Computed values

Formula; Space group; Theory; Magnetic moment per atom [μ_B/atom]
monoclinic hexavanadium tridecaoxide; C2; DFT-HSE06; 0.0